r²SCAN+rVV10 gives cubic YSb (100)/cubic KCl (100), coincidence cell 2 a minimum interfacial distance of 2.93 Å and an interface dipole of 1.48 eV.